Calculated properties

When the neutral sulfur vacancy (V$_{S}$) in rocksalt lead sulfide (at the S-rich extreme) is calculated with r2SCAN+rVV10, the change in net magnetic moment is 0.0 μB.